formula & symmetry & case & method & remark & result & experiment \\
\hline
Ti$_{12}$NbSn$_{3}$ & Pmmm & - & r2SCAN meta-GGA & - & mean Ti Bader volume 14.5 Å³; mean Nb Bader volume 27.2 Å³; mean Sn Bader volume 28.8 Å³ & - \\
Ba2Sr(BO3)2 & C2/m & holes & HSE06 + spin-orbit coupling & - & Seebeck coefficient at 600 K and a carrier concentration of 1e+18 cm⁻³ 779 μV/K; Seebeck coefficient at 600 K and a carrier concentration of 1e+19 cm⁻³ 581 μV/K; Seebeck coefficient at 600 K and a carrier concentration of 1e+20 cm⁻³ 384 μV/K; Seebeck coefficient at 600 K and a carrier concentration of 1e+21 cm⁻³ 197 μV/K & - \\
Y3IrAl3Ge2 & P-62m & - & r2SCAN meta-GGA & - & K$_{0}$ 103 GPa & - \\
AgAlGeTe4 & I-4 & - & r²SCAN+rVV10 & - & √⟨u²⟩ per Cartesian component for Ag at 298 K 0.150 Å; √⟨u²⟩ per Cartesian component for Al at 298 K 0.124 Å; √⟨u²⟩ per Cartesian component for Ge at 298 K 0.112 Å; √⟨u²⟩ per Cartesian component for Te at 298 K 0.120 Å & - \\
CaRh$_{3}$B$_{2}$ & P6/mmm & - & r2SCAN meta-GGA & - & electric field gradient (EFG) V$_{zz}$ at boron nuclei 0.09 ×10²¹ V/m²; EFG asymmetry parameter η at the B site 0.00; size of the B NMR quadrupolar coupling C$_{Q}$ 0.090 MHz; highest B NQR frequency 0.045 MHz & - \\
YNbPt$_{2}$Sn$_{2}$ & Pmn2$_{1}$ & - & r²SCAN shifted to the HSE06 gap & - & calculated absorption edge offset above E$_{g}$ 0.60 eV; direct optical absorption onset E$_{onset}$ at 10 μm⁻¹ 1.77 eV; absorption coefficient at 589 nm from direct transitions 43 per μm; ideal solar conversion efficiency of a 0.5 micron thick PV cell without phonon-assisted absorption 17.3 % & - \\
Ti$_{4}$NbCo$_{5}$ & P4/mmm & - & SevenNet-0 (machine-learned potential) & - & volume 13.5 Å³/atom & - \\
MgCN$_{2}$ & I-4m2 & - & r2SCAN meta-GGA & without LO-TO splitting & highest optical phonon frequency at Γ 2130 1/cm & - \\
RhNiAg$_{4}$ & Pmmm & - & HSE06 hybrid DFT & doubtful & frequency of the lowest Γ-point optical mode (negative values denote imaginary frequencies) 47.09 1/cm & - \\
Ti11PdP8 & Pbam & - & r2SCAN meta-GGA & - & closest Ti–P contact distance 2.42 Å; closest Pd–P contact distance 2.46 Å & - \\
YIr$_{4}$Zn$_{8}$ & I4/mmm & - & r2SCAN meta-GGA & - & wavelength of the dip in reflectivity 520 nm; reflectance R(λ$_{dip}$) 37 % & - \\
BaGeAs$_{2}$O$_{8}$ & C2/m & (001)-plane biaxial strain: -3%, cell clamped out of plane & G0W0+BSE & - & BSE refractive index at 589 nm 1.814 & - \\
YSc$_{3}$Pd$_{4}$ & P4/mmm & - & r2SCAN meta-GGA & - & ε″ (interband, 0.5 eV) 8.5; ε″ (interband, 0.75 eV) 4.9; ε″ (interband, 1 eV) 12; ε″ (interband, 1.25 eV) 14; ε″ (interband, 1.5 eV) 9.4; ε″ (interband, 2 eV) 5.8 & - \\
rutile GeO$_{2}$ & - & Al-N pair (Al$_{Ge}$–N$_{O}$) & r2SCAN meta-GGA & Al_Ge–N_O(+3) has rearranged away from the named sites & trap level E$_{t}$ − E$_{v}$ (3+/-) 0.12 eV & - \\
Hf$_{3}$ZrO$_{8}$ & P1 & - & r2SCAN meta-GGA & - & max. phonon frequency 790 1/cm; highest LO phonon frequency at Γ 790 1/cm; phonon band centre 369 1/cm; Debye temperature θ$_{D}$ from the average phonon frequency 708 K; widest gap in the phonon density of states 0 1/cm; zero-point vibrational energy 68.6 meV/atom & - \\
Mn$_{5}$Fe & C2/m & - & r2SCAN meta-GGA & - & free-carrier plasma frequency 3.18 eV; rms electron group velocity at E$_{F}$ 2.79 ×10⁵ m/s; product of resistivity and mean free path 14.9 ×10⁻¹⁶ Ω m²; ħω_p,min 2.38 eV; maximum Drude plasma frequency 3.88 eV; best-axis ρλ 11.4 ×10⁻¹⁶ Ω m² & - \\
Mn$_{2}$Pd & Fd-3m & - & r2SCAN meta-GGA & - & volume 14.7 Å³/atom & - \\
P-4m2 Ga2AsP(100) [zincblende (110)] on Fd-3m Si(110) & - & - & r²SCAN+rVV10 & - & W$_{sep}$ 2.80 J m-2; shortest interatomic distance across the interface 2.28 Å; potential step due to the interface dipole -0.192 eV & - \\
In$_{2}$S$_{3}$ & Imm2 & - & r²SCAN+rVV10 & - & D$_{calc}$ 4.18 g/cm³; cohesive energy 3.61 eV per atom & In2S3 (I41/amd): cohesive energy = 3.45 eV per atom (heats of formation); In2S3 (β, I41/amd): density = 4.613 g/cm³ (single crystal) \\
2H-WSe$_{2}$ & P6$_{3}$/mmc & Mo-P pair (Mo$_{W}$–P$_{Se}$) & HSE06 hybrid DFT & - & pairing energy (Mo$_{W}$ (q = 0) + P$_{Se}$ (q = 0) ⇌ (Mo$_{W}$-P$_{Se}$) (q = 0), positive means attraction) -0.01 eV; pairing energy (Mo$_{W}$ (q = 0) + P$_{Se}$ (q = -1) ⇌ (Mo$_{W}$-P$_{Se}$) (q = -1), positive means attraction) 0.00 eV & - \\
beta-HgCrO$_{4}$ & - & holes & r²SCAN + spin-orbit coupling & - & Seebeck coefficient at 600 K and a carrier concentration of 1e+18 cm⁻³ 734 μV/K; Seebeck coefficient at 600 K and a carrier concentration of 1e+19 cm⁻³ 536 μV/K; Seebeck coefficient at 600 K and a carrier concentration of 1e+20 cm⁻³ 344 μV/K; Seebeck coefficient at 600 K and a carrier concentration of 1e+21 cm⁻³ 177 μV/K & - \\
(NH$_{4}$)$_{3}$P$_{3}$O$_{6}$N$_{3}$H$_{3}$·H$_{2}$O & P2$_{1}$ & - & HSE06 hybrid DFT & - & calculated VBM–CBM gap 6.46 eV & - \\
Sc$_{2}$V$_{4}$Si$_{3}$C$_{3}$ & C2/c & - & r2SCAN meta-GGA & - & average net Bader charge per Sc atom 1.58 e; average net Bader charge per V atom 1.25 e; average net Bader charge per Si atom -0.93 e; average net Bader charge per C atom -1.79 e & - \\
SrAs$_{2}$O$_{6}$ & P-31m & - & HSE06 hybrid DFT & - & calculated VBM–CBM gap 5.60 eV & - \\